Task: estimate the PBEsol result for the barium gallium tantalum oxide Ba2GaTaO6 (Fm-3m, #225).
Answer: cell volume V (40 atoms) 518.5 Å³

Q: What does PBEsol give for B2 MgRh?
A: The conventional cell volume (2 atoms) is 29.31 Å³.

Q: What does rVV10 give for α-tetrafluoromethane?
A: The unit cell volume is 251.2 Å³ and the number of formula units Z is 4.

Task: estimate the r²SCAN+U result for Ni10Mn3O16 (C2/m).
Answer: conventional cell volume 574.2 Å³ and number of atoms in the cell 58

Task: estimate the revTPSS result for intermetallic TiRu5Al4 (P4/mmm, #123).
Answer: volume of the unit cell (10 atoms) 134.5 Å³

Task: estimate the r2SCAN result for Cs2ZnSn3Se8 (P212121).
Answer: volume of the unit cell 1922 Å³ and number of atoms in the cell 56

Q: What does r2SCAN give for TaNbO3F3 (Cc, #9)?
A: The volume of the conventional unit cell is 499.2 Å³ and the number of formula units Z is 4.

Q: What does r2SCAN give for the titanium molybdenum selenide TiMo6Se8 (R-3, #148)?
A: The volume of the conventional unit cell (hexagonal axes, 45 atoms) is 897.3 Å³.

Q: What does HSEsol give for the mercury beryllium telluride HgBeTe2 (I-42d, #122)?
A: The conventional cell volume is 433.8 Å³ and the number of atoms in the cell is 16.

Task: estimate the SevenNet-l3i5 (machine-learned potential) result for Mg2AsSbO6 (R-3, #148).
Answer: unit cell volume (hexagonal axes) 366.5 Å³ and number of atoms in the cell 30

Q: What does PET-OMAD-S (machine-learned potential) give for intermetallic AgPdZn2 (P4/mmm, #123) (remark: doubtful: it relaxed to a cell whose proportions differ from the given one's by over 8%)?
A: The cell volume is 57.37 Å³ and the number of atoms in the cell is 4.

Task: estimate the PBEsol result for Ti2ZnN (P63/mmc).
Answer: unit cell volume 102.1 Å³ and number of atoms in the cell 8

Task: estimate the LDA result for InGa3BBi5 (R3m).
Answer: cell volume V (hexagonal axes, Z = 3) 886.6 Å³

Task: estimate the MACE-MPA-0 (machine-learned potential) result for intermetallic Mg2ZnPd (Fm-3m, #225).
Answer: cell volume V 267.5 Å³, number of atoms in the cell 16 and volume per atom 16.72 Å³

Q: What does rMS-RPBEl give for HfTiGe2Te2 (P4mm, #99)?
A: The unit-cell volume is 120.8 Å³, the number of atoms in the cell is 6 and the volume per atom is 20.14 Å³.

Q: What does HSE06 give for TeO2 (P42/mnm)?
A: The volume of the unit cell is 85.74 Å³, the number of atoms in the cell is 6 and the volume per atom is 14.29 Å³.

Task: estimate the HSE06 result for Rb2SnF2Cl4 (C2/m, #12).
Answer: unit-cell volume (Z = 2) 513.2 Å³

Q: What does r²SCAN+rVV10 give for W2SnSe3S2Te (Cm, #8)?
A: The cell volume V (18 atoms) is 416.3 Å³.

Task: estimate the r²SCAN+rVV10 result for niobium triiodide (NbI3) (P6_3/mcm, #193).
Answer: cell volume V 291.0 Å³, number of atoms in the cell 8 and volume per atom 36.37 Å³

Q: What does r²SCAN+rVV10 give for the niobium nickel germanide Nb2NiGe2 (C2/m, #12)?
A: The unit cell volume is 300.1 Å³ and the number of atoms in the cell is 20.

Task: estimate the PBEsol result for ordered PbS0.5Se0.5 (R-3m, #166).
Answer: conventional cell volume (hexagonal axes, 12 atoms) 324.4 Å³

Task: estimate the r²SCAN+U result for monoclinic tungsten violet oxide.
Answer: conventional cell volume 887.8 Å³ and number of formula units Z 1

Task: estimate the PBE result for the strontium zinc arsenide SrZn2As2 (P-3m1, #164).
Answer: cell volume (5 atoms) 114.7 Å³

Q: What does MACE-MPA-0 (machine-learned potential) give for lithium osmate (LiOsO3) (R-3c, #167)?
A: The unit cell volume (hexagonal axes, Z = 6) is 300.8 Å³.

Q: What does rVV10 give for Pb2TeI2 (R-3m, #166)?
A: The unit-cell volume (hexagonal axes, Z = 3) is 599.6 Å³.

Task: estimate the PBEsol result for Hf3ZrN (Pm-3m).
Answer: cell volume (5 atoms) 89.16 Å³

Task: estimate the PBE result for MgZn2S2Se (P3m1).
Answer: volume of the conventional unit cell 267.3 Å³, number of formula units Z 2 and volume per atom 22.27 Å³

Task: estimate the r2SCAN result for the sodium dysprosium plutonium oxide Na2DyPuO6 (R3, #146).
Answer: unit cell volume (hexagonal axes, Z = 3) 412.8 Å³

Q: What does r²SCAN+rVV10 give for VTcTe (F-43m)?
A: The cell volume V is 219.8 Å³, the number of atoms in the cell is 12 and the volume per atom is 18.32 Å³.

Q: What does r2SCAN give for the chromium germanide CrGe2 (I4/mcm, #140)?
A: The unit-cell volume (Z = 4) is 187.2 Å³.

Task: estimate the EAM (force field) result for intermetallic W2Ta (P-3m1, #164).
Answer: cell volume (3 atoms) 49.42 Å³

Task: estimate the r²SCAN+rVV10 result for SmDyS2I2 (Pmm2, #25).
Answer: cell volume V 208.8 Å³, number of formula units Z 1 and volume per atom 34.80 Å³